Cs₂SrF₄ (I4/mmm), at 1 gigapascals | PET-MAD-S 1.6 (machine-learned potential) (remark: without LO-TO splitting) | maximum zone-center phonon frequency (no LO-TO splitting): 391 cm^-1
aragonite-type SrCO₃ | MS2 | theoretical energy gap: 5.0 eV